{"compound": "La₃Ni₃Bi", "space_group": "#176", "method": "r²SCAN", "Im ε_inter at ħω = 3 eV": 14, "Im ε_inter at ħω = 5 eV": 8.4}
{"compound": "Sr₂Pd₆SiP", "space_group": "#166", "method": "r²SCAN", "Im ε_inter at ħω = 0.5 eV": 41, "Im ε_inter at ħω = 0.75 eV": 40, "Im ε_inter at ħω = 1 eV": 25, "Im ε_inter at ħω = 1.25 eV": 13, "Im ε_inter at ħω = 1.5 eV": 14, "Im ε_inter at ħω = 2 eV": 15}
{"compound": "CaAgBi₂", "space_group": "#129", "method": "r²SCAN+rVV10", "Im ε_inter at ħω = 3 eV": 16, "Im ε_inter at ħω = 5 eV": 5.6}
{"compound": "Sc2Pd3", "space_group": "Cmcm", "method": "r²SCAN", "Im ε_inter at ħω = 3 eV": 9.2, "Im ε_inter at ħω = 5 eV": 11}
{"compound": "SrPdZn₁₁", "space_group": "#12", "method": "r²SCAN", "Im ε_inter at ħω = 0.5 eV": 132, "Im ε_inter at ħω = 0.75 eV": 77, "Im ε_inter at ħω = 1 eV": 42, "Im ε_inter at ħω = 1.25 eV": 32, "Im ε_inter at ħω = 1.5 eV": 26, "Im ε_inter at ħω = 2 eV": 19}
{"compound": "Y₃Au₂Cd₃", "space_group": "#189", "method": "r²SCAN", "Im ε_inter at ħω = 3 eV": 6.7, "Im ε_inter at ħω = 5 eV": 5.3}
{"compound": "Nb₅W₄Mo", "space_group": "#123", "method": "r²SCAN", "Im ε_inter at ħω = 0.5 eV": 44, "Im ε_inter at ħω = 0.75 eV": 29, "Im ε_inter at ħω = 1 eV": 24, "Im ε_inter at ħω = 1.25 eV": 24, "Im ε_inter at ħω = 1.5 eV": 26, "Im ε_inter at ħω = 2 eV": 18}
{"compound": "YAu₂Zn", "space_group": "#225", "method": "r²SCAN", "Im ε_inter at ħω = 3 eV": 4.9, "Im ε_inter at ħω = 5 eV": 7.6}